Calculated properties

MgZn2O3 [No. 36] / PBE / volume of the unit cell (24 atoms) 296.0 Å³ / volume per atom 12.33 Å³
ScGa15O24 [No. 146] / HSE06 / volume of the unit cell (hexagonal axes, Z = 3) 1171 Å³
Bi2NiHfO6 [No. 14] / r²SCAN+U+rVV10 / volume of the unit cell 526.8 Å³ / number of formula units Z 4
Ga3AlPBi3 [No. 25] / LDA / volume of the unit cell (Z = 1) 220.4 Å³
willemite-II Si3N4 [No. 220] / PBEsol / volume of the unit cell 268.9 Å³ / number of atoms in the cell 28 / volume per atom 9.605 Å³
CaSc2Zn9 [No. 166] / r2SCAN / volume of the unit cell (hexagonal axes, Z = 3) 602.6 Å³ / volume per atom 16.74 Å³
GeZrSi2O8 [No. 119] / PBEsol / volume of the unit cell (Z = 2) 245.3 Å³
Dy3Sc2Ga3O12 [P1] / r2SCAN / volume of the unit cell (Z = 1) 220.6 Å³ / volume per atom 11.03 Å³
InGa3P2Sb2 [No. 156] / r²SCAN+SOC / volume of the unit cell 206.8 Å³ / number of formula units Z 1 / volume per atom 25.85 Å³
Mn2GaGe [No. 107] / PBEsol / volume of the unit cell (Z = 2) 104.6 Å³ / volume per atom 13.08 Å³
SnWS2Se2 [No. 8] / rVV10 / volume of the unit cell 289.3 Å³ / number of atoms in the cell 12
LiMgRhCl6 [No. 146] / r2SCAN / volume of the unit cell (hexagonal axes, 27 atoms) 598.9 Å³ / volume per atom 22.18 Å³
LuHfTaO6 [No. 19] / HSE06 / volume of the unit cell (36 atoms) 440.6 Å³
ScHO [No. 109] / r2SCAN / volume of the unit cell (12 atoms) 157.6 Å³
TaWMo2P4 [Pmm2] / PBE / volume of the unit cell 119.2 Å³ / number of atoms in the cell 8
SnSiO4 [No. 65] / PET-OMAD-S (machine-learned potential) / volume of the unit cell 119.2 Å³ / number of formula units Z 2